formula  symmetry  theory  unit cell volume (hexagonal axes, Z = 3) [Å³]
Ga4Li3  R3m  r2SCAN  335.2